Calculated properties

orthorhombic AlRh₅Ti₂ (Pbam) / r²SCAN / compression modulus: 231 GPa
monoclinic Pd₃BaSi₂ (C2/m) / r²SCAN / compression modulus: 97 GPa
Y6ZnGeN8 (P-42m) / PET-OMAD-S (machine-learned potential) / compression modulus: 117 GPa
tetragonal VNbO₅ (P4/nmm) / r²SCAN / compression modulus: 94 GPa
rhombohedral Zn₂Pd₇Ca₃ (R-3m) / r²SCAN / compression modulus: 106 GPa
rhombohedral GaScO₃ (R3c) / r²SCAN / compression modulus: 194 GPa
tetragonal W₂VTa₅ (I4/mmm) / r²SCAN / compression modulus: 212 GPa
orthorhombic Sn₂Ca₅ (Cccm) / r²SCAN / compression modulus: 31 GPa
cubic FeRuTiGe (F-43m) / PBEsol / compression modulus: 240 GPa
cubic AlAcO₃ (Pm-3m) / r²SCAN / compression modulus: 203 GPa
tetragonal Ni₅Mn₄ (I4/mmm) / r²SCAN (remark: not the ground state) / compression modulus: 130 GPa
cubic GaCuLa₂ (Fm-3m) / r²SCAN / compression modulus: 54 GPa